Computed values

formula  symmetry  theory  remark  result
ScBN2  Pmm2, no. 25  rev-vdW-DF2  -  cell volume 175.1 Å³; number of atoms in the cell 16
InGa2B2P5  R3m, no. 160  GGA-PBEsol  -  unit cell volume (hexagonal axes) 523.4 Å³; number of atoms in the cell 30
NbBe3  R-3m, no. 166  r²SCAN  -  cell volume V (hexagonal axes, 36 atoms) 378.4 Å³
Cs2Cm2O5  Pbam, no. 55  r²SCAN  -  cell volume V 367.6 Å³; number of atoms in the cell 18
NbNi4P2  P42/mnm  r²SCAN  -  unit cell volume 162.0 Å³; number of formula units Z 2; volume per atom 11.57 Å³
Sc4Zn3Si  R-3m, no. 166  GGA-PBEsol  -  unit cell volume (hexagonal axes, 24 atoms) 423.3 Å³
Y2Ga2Al3As7  R3m, no. 160  PET-MAD-S 1.6 (machine-learned potential)  -  cell volume (hexagonal axes) 1083 Å³; number of atoms in the cell 42
Zr7N9  Immm  r²SCAN  -  unit-cell volume 423.4 Å³; number of formula units Z 2; volume per atom 13.23 Å³
Sb2TeSeBr2  Pm  SCAN+rVV10  -  volume of the conventional unit cell (6 atoms) 189.3 Å³; volume per atom 31.56 Å³
LaNbO4  P-4m2, no. 115  GGA-PBEsol  -  unit-cell volume (6 atoms) 74.07 Å³
Li4Cl3Br  C2/m, no. 12  GGA-PBE  -  volume of the conventional unit cell 288.9 Å³; number of formula units Z 2
Ca2AuCu  Amm2, no. 38  DFT-LDA  -  conventional cell volume 181.5 Å³; number of atoms in the cell 8
Ta3W2Pd  P4/mmm, no. 123  r²SCAN  -  unit cell volume 100.7 Å³; number of formula units Z 1; volume per atom 16.78 Å³
Zr2TiSi2  P4/mbm, no. 127  r²SCAN  -  unit-cell volume 176.9 Å³; number of atoms in the cell 10; volume per atom 17.69 Å³
LaLi2  P6/mmm, no. 191  GGA-PBEsol  -  unit cell volume (Z = 1) 76.98 Å³
In2S  R-3m, no. 166  r²SCAN  -  unit cell volume (hexagonal axes, 18 atoms) 454.7 Å³
Ti5SnBS3  P6_3mc, no. 186  GGA-PBE  -  unit cell volume (Z = 2) 306.2 Å³; volume per atom 15.31 Å³
SnPb3Ge2Si2  Fmm2, no. 42  PET-OMAD-S (machine-learned potential)  doubtful: it relaxed to a cell whose proportions differ from the given one's by over 8%  conventional cell volume 948.8 Å³; number of atoms in the cell 32; volume per atom 29.65 Å³
Bi2ZnS4  I-42d  GGA-PBE  -  cell volume V 742.6 Å³; number of formula units Z 4
MgCoGaO4  Imma, no. 74  r²SCAN  -  unit cell volume (28 atoms) 269.6 Å³
Y5RhSi3  P6_3/mcm, no. 193  r²SCAN  -  volume of the unit cell (Z = 2) 422.5 Å³; volume per atom 23.47 Å³
V2N  P4_2/mnm, no. 136  r²SCAN  -  unit cell volume 63.31 Å³; number of atoms in the cell 6
Mn2RhCo  Fm-3m  GGA-PBEsol  -  volume of the conventional unit cell (16 atoms) 196.5 Å³
In5Sn  Cmmm, no. 65  MACE-MPA-0 (machine-learned potential)  doubtful: it relaxed to a cell whose proportions differ from the given one's by over 8%  unit cell volume 327.9 Å³; number of formula units Z 2